Calculated properties

Task: estimate the DFT (r2SCAN) result for a statistically disordered mixed crystal of BexZn1−xSiN2 (x = 0.5) (space group Pna21, no. 33).
Answer: mean nearest-neighbour Be–N distance 1.82 Å and mean nearest-neighbour Zn–N distance 2.01 Å

Q: What does DFT (r2SCAN) give for cubic WSnCu6Se8 (space group F-43m, no. 216) (300 K)?
A: The median mean free path of heat-carrying phonons is 210 nm, the median velocity of the phonons responsible for heat conduction is 1.6 km s⁻¹ and the median relaxation time τ of the heat carriers is 110 ps.

Task: estimate the DFT (r2SCAN) result for Zr6NiGa2 (space group P-62m).
Answer: magnetic moment per atom 0.10 μ_B/atom

Q: What does r2SCAN + SOC give for electron transport in trigonal MgAs2O6 (space group P-31m, no. 162)?
A: The thermopower at 900 K for a doping level of 1e+18 cm⁻³ is -519 μV/K, the thermopower at 900 K for a doping level of 1e+19 cm⁻³ is -323 μV/K and the thermopower at 900 K for a doping level of 1e+20 cm⁻³ is -145 μV/K.

Q: What does DFT (r2SCAN) give for monoclinic ScAc2TmS6 (space group P21/c, no. 14)?
A: The m_h* (7° from c*) is 0.33 m0, the b-axis hole effective mass is 1.2 m0 and the hole effective mass at 7° from the a axis is 1.3 m0.

Q: What does DFT (r2SCAN) give for tetragonal Al8Fe4Ho (space group I4/mmm, no. 139)?
A: The shear modulus of elasticity is 90 GPa and the Young's modulus is 216 GPa.

Task: estimate the DFT (PBEsol) result for rhombohedral Sn2Ni3Au2 (space group R-3m, no. 166) (remark: without LO-TO splitting).
Answer: top zone-centre optical mode 239 cm-1

Q: What does DFT (r2SCAN) give for MnNb3Se6 (space group P6322)?
A: The average net Bader charge per Mn atom is 1.17 e, the average net Bader charge per Nb atom is 1.42 e and the average net Bader charge per Se atom is -0.90 e.

Task: estimate the hybrid DFT (HSE06) result for Mn diffusing interstitially in zinc-blende ZnTe (q = +2, unpaired electrons: 5).
Answer: E_mig for 3D diffusion 0.56 eV

Q: What does r2SCAN+rVV10 give for EuZnCl4 (space group I41/a)?
A: The europium electric field gradient (V_zz) is -0.83 ×10²¹ V/m², the EFG asymmetry parameter η at the Eu site is 0.00, the magnitude of C_Q(Eu) is 18.1 MHz, the highest nuclear quadrupole resonance frequency of europium is 5.42 MHz, the zinc electric field gradient (V_zz) is 2.49 ×10²¹ V/m² and the EFG asymmetry parameter η at the Zn site is 0.00.

Task: estimate the DFT (r2SCAN) result for orthorhombic PdY2Ge (space group Amm2, no. 38).
Answer: magnitude of C_Q(Ge) 7.12 MHz and highest nuclear quadrupole resonance frequency of germanium 1.09 MHz

Task: estimate the r2SCAN+U result for Cs2RbV3F12 (space group P-1) (remark: without LO-TO splitting).
Answer: top zone-centre optical mode 584 cm-1